crystal  method  calculated direct gap E_g^dir [eV]  calculated band gap in the presence of spin-orbit coupling [eV]
monoclinic Li3In2(PO4)3  HSE06  5.97  5.86